DFT results

Within PET-MAD-S 1.6 (machine-learned potential), Si1 Sn2 Sr6 in P-62m, No. 189 is found to have a unit cell volume (9 atoms) of 329.7 Å³ and a volume per atom of 36.64 Å³.
Within r²SCAN+SOC, As1 Ga3 In1 Sb3 in P3m1, No. 156 is found to have a cell volume V of 230.8 Å³ and a number of atoms in the cell of 8.
Within DFT (PBEsol), Tl2AuI3Br2 in P-1 is found to have a unit-cell volume (Z = 1) of 281.0 Å³.
Within MACE-MPA-0+D3(BJ) (machine-learned potential), Mo1 S6 Se2 W3 in Cm, No. 8 is found to have a volume of the unit cell of 444.2 Å³ and a number of formula units Z of 2.